DFT results

Task: estimate the r2SCANh result for K2 O4 Ti1 Zn1 (I-4, No. 82).
Answer: calculated minimum direct band gap 5.52 eV, mass per unit volume 3.35 g cm⁻³ and decomposition energy (negative if stable) 17 meV per atom

Q: What does r²SCAN give for θ-alumina (C2/m, No. 12)?
A: The mass per unit volume is 3.62 g cm⁻³, the decomposition energy (negative if stable) is 20 meV per atom and the E_coh per atom is 6.43 eV atom⁻¹.
Experiment gives it a density of 3600 kg/m³ (θ, approximate value). Experiment gives Al2O3 (corundum, R-3c) a cohesive energy of 731 kcal/mol.